Calculated properties

monoclinic Pd5B2(100) deposited on t-HfO2(100) by r²SCAN+rVV10 → shortest film–substrate distance 2.15 Å, interfacial dipole shift 0.50 eV